formula  symmetry  system  method  result
Pd-Pt-Bi compound Pd6Pt2Bi  No. 12  -  r2SCAN  modulus of elasticity in shear 39.2 GPa; E-modulus 110 GPa; Poisson's ratio ν 0.40; calculated density 14.3 g/cm^3; bulk modulus of elasticity 178 GPa; universal anisotropic index 1.5
InBa2SbSe5  No. 36  at the r2SCAN+rVV10 geometry  QSGW  calculated smallest direct band-gap energy Eg,dir 2.63 eV
filled skutterudite Fe4GdP12  -  -  r2SCAN  phosphorus 3p occupation number per atom 3.4; mean energy of the filled phosphorus 3p states measured from the Fermi level -3.96 eV
terbium iridium germanide Tb5Ir4Ge10  No. 127  -  r2SCAN  density of electronic states at εF 0.34 per eV per atom